Simulation summary

At the GGA-PBEsol level, SnGe2C3 (Imm2) shows a unit cell volume of 157.6 Å³, a number of atoms in the cell of 12 and a volume per atom of 13.14 Å³.
According to r2SCAN+rVV10, Ag2HgSnTe4 (I-42m) has a unit cell volume of 533.1 Å³ and a number of formula units Z of 2.
At the PET-OMAD-S (machine-learned potential) level, zinc silicon nitride (R3m) shows a unit cell volume (hexagonal axes, 12 atoms) of 125.6 Å³.
At the GGA-PBE level, Ag2CuAl (P3m1) shows a unit cell volume (Z = 1) of 63.57 Å³ and a volume per atom of 15.89 Å³.